Formula & Symmetry & Theory & Result \\
\hline
BiZnF$_6$ & R$\bar{3}$ & r2SCAN meta-GGA & computed E$_{gap}$ with SO coupling 0.00 eV \\
LaNi$_2$SnAs & P4/nmm & r2SCAN meta-GGA & N_4p(E$_F$) of As in states/(eV·As atom) 0.35 \\